Simulation summary

DFT-PBEsol gives orthorhombic Mo2NbZrSi2 (Pmn2_1) (remark: without LO-TO splitting) a highest-frequency Γ mode without LO–TO splitting of 440 cm-1.